Within vdW-DF-cx, Zn3In2S6 (zinc indium sulfide) (P3m1) is found to have a unit cell volume (11 atoms) of 234.3 Å³.
NaYCo4O8 (sodium yttrium cobalt oxide) (F-43m) was studied in r2SCAN, where its unit cell volume (Z = 4) equals 585.3 Å³ and its volume per atom equals 10.45 Å³.
Within r2SCAN, Ti2AuN (titanium gold nitride) (P6_3/mmc) is found to have a unit cell volume of 106.6 Å³ and a number of atoms in the cell of 8.
Within PBEsol, Ga6SbPS4 (C2/m) is found to have a unit cell volume of 446.6 Å³, a number of formula units Z of 2 and a volume per atom of 18.61 Å³.
W3MoC4 (tungsten molybdenum carbide) (Fmm2) was studied in r2SCAN, where its unit cell volume equals 332.8 Å³, its number of formula units Z equals 4 and its volume per atom equals 10.40 Å³.
Within r2SCAN, LiCoVO4 (lithium cobalt vanadium oxide) (Imma) is found to have a unit cell volume (Z = 4) of 277.5 Å³.
Within r2SCAN+rVV10, Ba2Ag(PO4)2 (C2/m) is found to have a unit cell volume (Z = 2) of 426.7 Å³.
Within HISS+SOC, BaCaNi2Si2 (P4mm) is found to have a unit cell volume of 140.5 Å³ and a number of formula units Z of 1.
Within MACE-MPA-0 (machine-learned potential), KSc2NbO6 (potassium scandium niobium oxide) (R3) is found to have a unit cell volume (hexagonal axes) of 397.7 Å³ and a number of atoms in the cell of 30.
ordered Sn0.5Si0.5O2 (Cmmm) was studied in CHGNet 0.3.0 (machine-learned potential), where its unit cell volume (12 atoms) equals 121.8 Å³ and its volume per atom equals 10.15 Å³.
Within PBEsol, Cs2AgTiF6 (cesium silver titanium fluoride) (Fm-3m) is found to have a unit cell volume of 690.0 Å³ and a number of formula units Z of 4.
BeHgZn2S4 (I-42m) was studied in LDA, where its unit cell volume (Z = 2) equals 296.4 Å³.